| formula | symmetry | functional | computed G0W0 direct quasiparticle gap [eV] |
|---|---|---|---|
| PdSeO4 | C2/c | G0W0@r2SCAN | 3.73 |